{"compound": "Au5IrCr2", "space_group": "I4/mmm, no. 139", "method": "LDA", "remark": "another spin order may be lower", "magnetic moment [μB per formula unit]": 7.89}
{"compound": "Ti4O5", "space_group": "I4/m", "method": "r2SCAN+U", "magnetic moment [μB per formula unit]": 0.00}
{"compound": "U2KO6", "space_group": "P4mm, no. 99", "method": "r2SCAN+U", "magnetic moment [μB per formula unit]": 0.00}
{"compound": "MnKH3", "space_group": "Cmcm, no. 63", "method": "r2SCAN", "magnetic moment [μB per formula unit]": 0.00}
{"compound": "AgPt2Pd8", "space_group": "C2/m, no. 12", "method": "r2SCAN", "magnetic moment [μB per formula unit]": 3.21}
{"compound": "CdInGaS4", "space_group": "I-4", "method": "r2SCAN+rVV10", "magnetic moment [μB per formula unit]": 0.00}
{"compound": "AgTlCs2Cl6", "space_group": "Fm-3m, no. 225", "method": "r2SCAN", "magnetic moment [μB per formula unit]": 0.00}
{"compound": "ZrPbO4", "space_group": "P-421m, no. 113", "method": "r2SCAN", "magnetic moment [μB per formula unit]": 0.00}
{"compound": "Ge3TaSb23Se43", "space_group": "R3", "method": "r2SCAN+rVV10", "magnetic moment [μB per formula unit]": 0.00}
{"compound": "Pd3VZr2Si3", "space_group": "Amm2, no. 38", "method": "PBE", "remark": "another spin order may be lower", "magnetic moment [μB per formula unit]": 0.92}
{"compound": "ZnCo8Zr3", "space_group": "R3m, no. 160", "method": "r2SCAN", "magnetic moment [μB per formula unit]": 9.27}
{"compound": "SnAlCo4Zr2", "space_group": "P4/mmm, no. 123", "method": "PBE", "magnetic moment [μB per formula unit]": 3.00}